Simulation summary

Within DFT-HSE06, the Ba_Hf–Li_i center in m-HfO2 is found to have an association energy (Ba_Hf[2−] + Li_i[1+] → (Ba_Hf–Li_i)[1−], isolated defects minus complex) of 0.72 eV. Re on Mo's site next to Se on S's site in 2H-MoS2 (P63/mmc) was studied in DFT-HSE06 (remark: the donor level of Re_Mo is probably too deep), where its association energy (Re_Mo[1+] + Se_S[0] → (Re_Mo–Se_S)[1+], isolated defects minus complex) equals 0.04 eV, its association energy (Re_Mo[0] + Se_S[0] → (Re_Mo–Se_S)[0], isolated defects minus complex) equals 0.04 eV and its association energy (Re_Mo[0] + Se_S[0] + e⁻ → (Re_Mo–Se_S)[1−], isolated defects minus complex) equals 0.06 eV. Within DFT-r2SCAN, Cl on O's site next to Si on Zn's site in wurtzite ZnO (P63mc) is found to have an association energy (Cl_O[1+] + Si_Zn[2+] → (Cl_O–Si_Zn)[3+], isolated defects minus complex) of -1.44 eV. The Ca_Ga–Ga_i center in wurtzite GaN (P63mc, no. 186) was studied in DFT-r2SCAN, where its association energy (Ca_Ga[1−] + Ga_i[3+] → (Ca_Ga–Ga_i)[2+], isolated defects minus complex) equals 3.07 eV and its association energy (Ca_Ga[1−] + Ga_i[1+] → (Ca_Ga–Ga_i)[0], isolated defects minus complex) equals 0.99 eV. Within DFT-HSE06, the Zn_Ga–Vac_Ga center in 3C-GaP (remark: Zn_Ga–v_Ga can rearrange into a lower defect; v_Ga can rearrange into a lower defect) is found to have an association energy (n-type limit, EF = Ec, isolated defects minus complex) of -1.01 eV. Sn on Ga's site next to Zn on Ga's site in zinc-blende GaAs (F-43m) was studied in DFT-r2SCAN, where its association energy (Sn_Ga[1+] + Zn_Ga[1−] → (Sn_Ga–Zn_Ga)[0], isolated defects minus complex) equals 0.29 eV. Within DFT-HSE06, the Au_Si–Sn_Si center in diamond cubic Si (Fd-3m, no. 227) is found to have an association energy (Au_Si[1+] + Sn_Si[0] → (Au_Si–Sn_Si)[1+], isolated defects minus complex) of 0.41 eV, an association energy (Au_Si[0] + Sn_Si[0] → (Au_Si–Sn_Si)[0], isolated defects minus complex) of 0.25 eV and an association energy (Au_Si[1−] + Sn_Si[0] → (Au_Si–Sn_Si)[1−], isolated defects minus complex) of 0.19 eV. The Sn_Ga–Vac_In center in InGaZnO4 (P2/m, no. 10) (ordered alloy) was studied in DFT-HSE06 (remark: Sn_Ga–v_In(-2) can rearrange into a lower defect; Sn_Ga–v_In can rearrange into a lower defect), where its association energy (EF = Ev + Eg/2, isolated defects minus complex) equals 0.94 eV and its association energy (n-type limit, EF = Ec, isolated defects minus complex) equals 0.94 eV.